First-principles data

In3NbS2 [P-6m2]
functional: r2SCAN+rVV10
unit cell volume: 133.6 Å³
number of atoms in the cell: 6

YCo3B2 [P6/mmm]
functional: r2SCAN0
unit cell volume: 68.94 Å³
number of formula units Z: 1
volume per atom: 11.49 Å³

Ta4NbCr3C4 [Pm, No. 6]
functional: r2SCAN
unit cell volume (12 atoms): 148.4 Å³
volume per atom: 12.36 Å³

Ba3NF3 [P2_1/m, No. 11]
functional: r2SCAN
unit cell volume (Z = 2): 319.2 Å³

CsGeAs [P3m1, No. 156]
functional: PET-OMat-S (machine-learned potential)
unit cell volume (3 atoms): 97.44 Å³

ScTeCl [Pmmn, No. 59]
functional: r2SCAN+rVV10
unit cell volume: 172.0 Å³
number of formula units Z: 2

SiSeS [P2/m, No. 10]
functional: LDA
unit cell volume (Z = 2): 115.0 Å³

YInSiGeO7 [P1, No. 1]
functional: MACE-MPA-0 (machine-learned potential)
unit cell volume: 147.5 Å³
number of formula units Z: 1

CuIn2PS2 [I-4m2]
functional: HSE06
unit cell volume: 275.0 Å³
number of formula units Z: 2
volume per atom: 22.92 Å³

Zr2MoB6 [P6/mmm]
functional: PBEsol
unit cell volume: 85.95 Å³
number of formula units Z: 1

Fe9Co3O16 [P-4m2]
functional: PBE+U
unit cell volume (28 atoms): 310.8 Å³
volume per atom: 11.10 Å³

HfZrNb2O8 [P-4m2, No. 115]
functional: PET-MAD-S 1.6 (machine-learned potential)
unit cell volume: 129.7 Å³
number of formula units Z: 1